r²SCAN predicts that delafossite PdCoO2 (space group R-3m) (-1.6% biaxial strain in the (10-10) plane) has a lattice strain perpendicular to the (10$\bar{1}$0) planes of 1.339 %.